Computed values

We ran r2SCAN on hexagonal CrBe2 [P6_3/mmc, no. 194] (at 300 K) and found that its frequency below which heat is carried in 100 nm grains (50%) is 173 cm-1 and its frequency below which heat is carried in 100 nm grains (90%) is 474 cm-1.
We ran r2SCAN on Rb2PtC2 [P-3m1] (at 300 K) and found that its frequency below which heat is carried in 100 nm grains (50%) is 91 cm-1 and its frequency below which heat is carried in 100 nm grains (90%) is 413 cm-1.
We ran r²SCAN+rVV10 on orthorhombic indium monoselenide (InSe) [Pnnm, no. 58] (at 300 K) and found that its frequency below which heat is carried in 100 nm grains (50%) is 44 cm-1 and its frequency below which heat is carried in 100 nm grains (90%) is 121 cm-1.
We ran r²SCAN+U on trigonal CoSnTeO6 [P-31c, no. 163] (at 600 K) and found that its frequency below which heat is carried in 100 nm grains (50%) is 85 cm-1 and its frequency below which heat is carried in 100 nm grains (90%) is 289 cm-1.
We ran r²SCAN+rVV10 on GeSbTe3 [R-3] (at 300 K) and found that its frequency below which heat is carried in 100 nm grains (50%) is 31 cm-1 and its frequency below which heat is carried in 100 nm grains (90%) is 77 cm-1.
When orthorhombic CdBeTe2 [Pna2_1, no. 33] (at 600 K) is calculated with r²SCAN+rVV10, the frequency below which heat is carried in 100 nm grains (50%) is 36 cm-1 and the frequency below which heat is carried in 100 nm grains (90%) is 114 cm-1.
We ran r2SCAN on Cr4GeSe8 [F-43m] (at 600 K) and found that its frequency below which heat is carried in 100 nm grains (50%) is 47 cm-1 and its frequency below which heat is carried in 100 nm grains (90%) is 100 cm-1.
When orthorhombic Y3ScO6 [Cmc2_1, no. 36] (at 300 K) is calculated with r2SCAN, the frequency below which heat is carried in 100 nm grains (50%) is 78 cm-1 and the frequency below which heat is carried in 100 nm grains (90%) is 240 cm-1.
We ran r2SCAN on perovskite LaZrO2N (at 600 K) and found that its frequency below which heat is carried in 100 nm grains (50%) is 77 cm-1 and its frequency below which heat is carried in 100 nm grains (90%) is 377 cm-1.
When CaNi2O4 [P2/c] (at 600 K) is calculated with r²SCAN+U, the frequency below which heat is carried in 100 nm grains (50%) is 84 cm-1 and the frequency below which heat is carried in 100 nm grains (90%) is 264 cm-1.
We ran r2SCAN on TlCr3S5 [C2/m] (at 600 K) and found that its frequency below which heat is carried in 100 nm grains (50%) is 128 cm-1 and its frequency below which heat is carried in 100 nm grains (90%) is 210 cm-1.
When cubic perovskite RbPdF3 (at 300 K) is calculated with r2SCAN, the frequency below which heat is carried in 100 nm grains (50%) is 92 cm-1 and the frequency below which heat is carried in 100 nm grains (90%) is 244 cm-1.